{"compound": "Au3BrRb4", "space_group": "Im-3m", "system": "temperature: 300, carriers: holes, doping: 19", "method": "AMSET in r2SCAN with spin-orbit coupling", "mobility of holes at 300 K by AMSET [cm²/(V s)]": 33, "Seebeck coefficient with 10¹⁹ holes per cm³ at 300 K by AMSET [μV/K]": 150, "peak power factor with holes at 300 K by AMSET [μW/(cm K²)]": 3.3}